Calculated properties

Compound, Space group, Functional, Result
orthorhombic Fr2MgSe2, "Ibam, #72", r2SCAN+rVV10, energy above hull 0.0 meV/atom; density 5.48 g/cm³; formation energy with spin-orbit coupling -1.445 eV/atom
Cs3SiF7, P4/mbm, r2SCAN, energy above hull 0.0 meV/atom; cohesive energy 4.50 eV/atom; density 4.42 g/cm³
UMoO5, C2/c, r2SCAN+U, energy above hull 90 meV/atom; density 7.19 g/cm³
monoclinic K5Pb2F13, "C2/m, #12", r2SCAN, energy above hull 1 meV/atom; cohesive energy 3.73 eV/atom; density 4.07 g/cm³; formation energy with spin-orbit coupling -2.636 eV/atom
NiMoO(PO4)2, Pnma, r2SCAN+U, energy above hull 66 meV/atom; density 3.53 g/cm³
monoclinic C7H6AuCl3N2, "Cc, #9", r2SCAN+rVV10, energy above hull 261 meV/atom; cohesive energy 4.62 eV/atom; density 2.77 g/cm³; formation energy with spin-orbit coupling -0.130 eV/atom
monoclinic C8H18Cl4N2O4Pt, "P21/c, #14", r2SCAN+rVV10, energy above hull 134 meV/atom; cohesive energy 4.21 eV/atom; density 2.55 g/cm³; formation energy with spin-orbit coupling -0.532 eV/atom
monoclinic NaBe2GaCl6, "C2/c, #15", r2SCAN, energy above hull 63 meV/atom; cohesive energy 3.47 eV/atom; density 2.37 g/cm³